First-principles data

Task: estimate the r2SCAN+rVV10 result for rhombohedral Tl2AuSn3S8 (R3m).
Answer: net moment 0.05 μB per atom

Q: What does r2SCAN+U give for tetragonal K6Co2O5 (P42/mnm)?
A: The net moment is 0.00 μB per atom.